Calculated properties

Compound, Space group, Theory, D(EF) with spin-orbit interaction [per eV per atom]
Y3RhPt2InGe2, Amm2, r²SCAN, 0.43